- BaSrPdO3 (space group C2/m): r2SCAN meta-GGA modulus of rigidity 51.8 GPa, Young's modulus E 133 GPa, Poisson's ratio (μ) 0.28, D_calc 6.45 g cm⁻³, bulk modulus 98.6 GPa, A^U 0.56
- BaO₄SiSr (space group P2₁2₁2₁, #19): an estimate of Ce³⁺'s light (r2SCAN+U ΔSCF and a learned potential's force constants, scaled to measurement) estimated Ce³⁺ 5d→4f emission energy 3.06 eV
- HfTi4Mn (space group C2/m): r2SCAN meta-GGA mean ε2 over 800–2500 nm (interband only, no Drude term) 42
- magnesium tin nitride MgSnN₂ (space group Pna2₁, #33), hydrogen at an interstitial site (Hᵢ): DD-RSH-CAM (+1/0) level relative to the valence band maximum 2.68 eV, donor ionization energy (+1/0) 0.03 eV
- CoV2O6 (space group P21/c): r2SCAN+U K/μ 2.35, compressional wave velocity 6.42 km s⁻¹, sound velocity v_T (shear mode) 3.35 km s⁻¹, average elastic wave velocity v_m 3.74 km s⁻¹, Debye temperature 512 K, theoretical minimum κ_L 1.5 W/(m K)
- Kr (space group Im-3m): G0W0+BSE binding energy E_bind of the lowest momentum-direct exciton 2.085 eV, E_opt (first bright exciton) 9.233 eV, refractive index n at 589 nm with electron-hole interaction 1.378 [measured: Kr (solid, Fm-3m): exciton binding energy = 1.53 eV (depends on the exciton model applied), refractive index = 1.346 (at 546.1 nm, solid at the triple point)]
- lead magnesium cadmium oxide PbMgCdO₄ (space group P4₁22, #91): r2SCAN+rVV10 net magnetic moment μ 0.00 μB/atom
- YScCu₂Ga₂ intermetallic (space group P3̄m1, #164): r2SCAN+SOC volume 17.8 Å³ per atom
- P4132 Ta3Al2C(100) on P2/c InNbO4(11-1), fit 2: r2SCAN+rVV10 with HSE06 band edges (remark: this method failed a lab check: a barrier's change between two metals on one substrate) Schottky barrier Φ_n 0.863 eV, Schottky barrier Φ_p 4.01 eV
- KCu2NbS4 (space group Ama2): HSE06 hybrid DFT calculated band gap 2.73 eV
- TaPt₄ intermetallic (space group I4/m, #87), (100) face, film 12.5 angstroms in thickness: GGA-PBEsol electronic DOS in a window of about ±0.2 eV centered on the Fermi energy 0.728 states/eV per atom
- CoNiAuAgSn4 (space group Cm): HSE06 hybrid DFT calculated band gap 0.00 eV
- Pb2Ni(PO4)2 (space group P21/c): r2SCAN+U calculated minimum direct energy gap 4.15 eV, calculated electronic band gap E_g with SOC included 3.83 eV
- V₃W₃Mo₂ intermetallic (space group Immm, #71): r2SCAN meta-GGA EFG tensor eigenvalue V_zz for Mo -1.57 ×10²¹ V/m², quadrupole asymmetry parameter for molybdenum 0.26, Mo quadrupolar coupling magnitude 0.833 MHz, highest Mo NQR frequency 0.246 MHz
- SrMgIn₁₁ intermetallic (space group C2/m, #12): r2SCAN meta-GGA Sr 4d contribution to N(E_F) in states per eV per Sr atom 0.32, In 5s contribution to N(E_F) in states per eV per In atom 0.12, In 5p contribution to N(E_F) in states per eV per In atom 0.29
- Ge2WO5 (space group P21/c): r2SCAN meta-GGA D_calc 5.05 g cm⁻³, energy above the convex hull of competing phases 111 meV atom⁻¹, cohesive energy per atom 5.48 eV per atom
- Pnma GeSe(100) on Cmc21 Si2N2O(110): r2SCAN+rVV10 work of interfacial separation 1.02 J/m², shortest interatomic distance across the interface 1.91 Å, interface dipole barrier -0.69 eV
- Al₂Ir₂Mn₂TaZr (space group P4̄m2, #115): r2SCAN meta-GGA zirconium 4d occupation number per atom 3.2, occupied Zr 4d band centre relative to E_F -3.11 eV, tantalum 5d occupation number per atom 4.1, occupied Ta 5d band centre relative to E_F -3.32 eV, manganese 3d occupation number per atom 5.7, occupied Mn 3d band centre relative to E_F -2.85 eV
- AsCrO₄ (space group Imma, #74): r2SCAN+U elastic constant C11 181 GPa, elastic constant C12 45.1 GPa, elastic constant C13 44.1 GPa, elastic constant C22 240 GPa, elastic constant C23 52.0 GPa, elastic constant C33 236 GPa
- CrO₁₅P₅ (space group Pc, #7): HSE06 hybrid DFT max. abs. magnetic moment per Cr atom (within atomic spheres) 2.44 μ_B, max. abs. magnetic moment per O atom (within atomic spheres) 0.44 μ_B
- AsBa₂O₆Sc (space group Fm3̄m, #225), T/K = 600: r2SCAN meta-GGA wavenumber below which modes carry 50% of the heat in a polycrystal with 100 nm grains 86 cm^-1, wavenumber below which modes carry 90% of the heat in a polycrystal with 100 nm grains 278 cm^-1
- barium strontium tungsten oxide Ba₂SrWO₆ (space group R3̄, #148), hydrogen at an interstitial site (Hᵢ), under the most favorable growth conditions for the defect: r2SCAN with HSE06 band edges formation energy with the Fermi level at midgap 0.15 eV
- lithium indium titanium chloride LiIn₂TiCl₆ (space group P1̄, #2): r2SCAN+U In quadrupolar coupling magnitude 24.7 MHz, highest In NQR frequency 3.96 MHz, EFG tensor eigenvalue V_zz for Ti 7.51 ×10²¹ V/m², quadrupole asymmetry parameter for titanium 0.06, Ti quadrupolar coupling magnitude 44.8 MHz, highest Ti NQR frequency 9.61 MHz
- C₆H₄S₄ (space group P2₁/c, #14), pressure: 1.5 GPa: HSE06+D3(BJ) calculated minimum vertical band gap 1.973 eV, directional harmonic mean hole mass ⟨1/m_h*⟩⁻¹ 1.700 mₑ